We ran DFT-r2SCAN on Ti$_{4}$Mn$_{3}$Ir [Pmmm] and found that its μ_Ir is 0.09 Bohr magnetons.

When Ni$_{5}$Pt$_{2}$Zn$_{2}$ [P$\bar{1}$] is calculated with DFT-r2SCAN, the μ_Pt is 0.19 Bohr magnetons.